Computed values

With revTPSS, we obtain for B1 MgS a unit-cell volume (8 atoms) of 141.5 Å³.
Calculations on Ba3PdAg (space group Cmcm) with r²SCAN yield a volume of the unit cell of 811.6 Å³ and a number of formula units Z of 4.
With MACE-MPA-0 (machine-learned potential), we obtain for orthorhombic Pt3PbSb2 (space group Cmcm) a unit cell volume of 526.3 Å³, a number of formula units Z of 4 and a volume per atom of 21.93 Å³.
Calculations on monoclinic Ga2Al10As7PSb4 (space group Cm) with optPBE-vdW yield a unit cell volume (Z = 2) of 1236 Å³.
With r²SCAN, we obtain for cubic Ba2TiPdO6 (space group Fm-3m) a unit cell volume (Z = 4) of 512.8 Å³ and a volume per atom of 12.82 Å³.
Calculations on cubic Sr2AlVO6 (space group Fm-3m) with r²SCAN yield a unit cell volume of 438.6 Å³, a number of atoms in the cell of 40 and a volume per atom of 10.96 Å³.
With HSE06, we obtain for monoclinic CoNiCu8 (space group P2/m) a volume of the conventional unit cell of 119.9 Å³, a number of atoms in the cell of 10 and a volume per atom of 11.99 Å³.
With PBEsol, we obtain for trigonal YIn2GaN4 (space group P3m1) a unit-cell volume (8 atoms) of 120.3 Å³.
With r²SCAN+rVV10, we obtain for monoclinic C4H17B11 (space group P21/m) a cell volume V (Z = 2) of 545.9 Å³.
Calculations on monoclinic Sc4GaSeS2 (space group P2/m) with HSE12s yield a unit cell volume of 152.7 Å³ and a number of formula units Z of 1.
With SCAN, we obtain for tetragonal WVIr2 (space group P4/mmm) a cell volume of 55.28 Å³ and a number of atoms in the cell of 4.
With PBEsol, we obtain for BaMgPt2Si (space group I-4m2) a unit cell volume (Z = 2) of 205.4 Å³.
Calculations on CrFe5Pd4 (space group Cmmm) with PBEsol (remark: doubtful) yield a conventional cell volume of 251.4 Å³ and a number of atoms in the cell of 20.
Calculations on orthorhombic CsRb3P2Cl10 (space group Pmm2) with HSE06 yield a unit cell volume of 521.1 Å³ and a number of formula units Z of 1.
With r²SCAN, we obtain for CrCoGe (space group P63/mmc) a unit-cell volume (Z = 2) of 74.88 Å³ and a volume per atom of 12.48 Å³.
With MACE-MPA-0+D3(BJ) (machine-learned potential), we obtain for trigonal In4SeS3 (space group P3m1) a cell volume of 223.7 Å³ and a number of atoms in the cell of 8.
Calculations on MoBr4 (space group P2/c) with r²SCAN+rVV10 yield a unit-cell volume of 293.6 Å³ and a number of formula units Z of 2.
Calculations on IrPd2NiGe2 (space group P4/nmm) with PBEsol yield a conventional cell volume of 172.7 Å³ and a number of formula units Z of 2.
With r²SCAN, we obtain for tetragonal Na2CuAlP2 (space group P-4m2) a volume of the unit cell of 106.6 Å³ and a number of atoms in the cell of 6.
With r²SCAN, we obtain for Sc2Cu3Al (space group P63/mmc) a unit cell volume of 185.0 Å³ and a number of atoms in the cell of 12.
With PBEsol, we obtain for In2PAs (space group P3m1) a cell volume of 107.1 Å³ and a number of atoms in the cell of 4.
Calculations on Pd3AgAu4 (space group C2/m) with r²SCAN yield a unit cell volume of 263.4 Å³ and a number of atoms in the cell of 16.
With SevenNet-l3i5 (machine-learned potential), we obtain for ZrCrN2 (space group P4/mmm) a cell volume (Z = 1) of 43.77 Å³.
With r²SCAN, we obtain for TiTaRu2Ga4 (space group P4mm) a unit cell volume (Z = 1) of 126.3 Å³.